compound; space group; system; theory; formation energy of a 5 nm particle, from slabs that a learned potential relaxed and DFT didn't [eV per atom]
TaHfC₂; R-3m, no. 166; -; r2SCAN, with faces that a learned potential relaxed and DFT didn't; -0.702
RuIr2; P-3m1; -; r2SCAN, with faces that a learned potential relaxed and DFT didn't; 0.340
GaGeSe; R-3m, no. 166; -; r2SCAN+rVV10, with faces that a learned potential relaxed and DFT didn't; -0.344
CoTi₆Si₂; P-62m, no. 189; face: (0 0 1); r2SCAN+rVV10, with faces that a learned potential relaxed and DFT didn't; -0.275